First-principles data

According to r²SCAN+D4, NbTaO₂Br₄ [P1] has a cell volume (8 atoms) of 185.3 Å³. At the r2SCAN level, Sc2BiTe [P63/mmc] shows a conventional cell volume (8 atoms) of 212.0 Å³. At the PBEsol level, Al₂NiCo [P4/mmm] shows a volume of the conventional unit cell (Z = 1) of 46.08 Å³ and a volume per atom of 11.52 Å³. At the r2SCAN level, Ti2VPt9 [P4/mmm] shows a conventional cell volume (Z = 1) of 180.1 Å³.